DFT results

According to a dielectric-dependent hybrid+SOC, the K0.5Na0.5Ta0.5Nb0.5O3/AgNb0.5Ta0.5O3 interface on K0.5Na0.5Ta0.5Nb0.5O3(001) (remark: this method failed a lab check: barrier for electrons) has an electron barrier from the first layer into the second of 0.020 eV.